First-principles data

Compound	Space group	Case	Theory	Average surface energy [J/m2]	Average tensile surface stress (τ_11 + τ_22)/2 [N/m]
YSc2Te4	C2/m	(001) surface, ending in half a plane of Sc over Te	r2SCAN+rVV10	0.96	-0.3
Sc3CuO	Cmcm	(001) surface, ending in ScCu over Sc and, on the other side, ending in Sc over O	r²SCAN	1.56	0.8
HgZnSe2	Pna21	(110) surface, ending in ZnSe over ZnSe and, on the other side, ending in Se over Zn	r2SCAN+rVV10	0.41	0.3
monoclinic NiV₄S₈	C2/m, #12	(312̄) surface plane, outermost layer S, subsurface S and 2 V and, on the other side, outermost layer S, subsurface S and V	r²SCAN	0.41	1.2
MgZn3S4	P-43m	(110) surface, ending in Zn2S2 over MgZnS2 and, on the other side, ending in MgZnS2 over Zn2S2	r²SCAN	0.57	0.2
rhombohedral Sr₆Ga₅N	R3̄c, #167	(0001) surface plane, outermost layer 3 Ga, subsurface 3 Sr and, on the other side, outermost layer 3 Sr, subsurface Ga	r²SCAN	1.03	-0.3
beta-TiFeH	Pmma, #51	(100) surface plane, outermost layer TiFe, subsurface H and, on the other side, outermost layer H, subsurface TiFe	r²SCAN	2.11	1.7
Fe6GaGe	P4/mmm	(001) surface, ending in FeGe over 2 Fe and, on the other side, ending in 2 Fe over FeGa	r²SCAN	2.08	2.3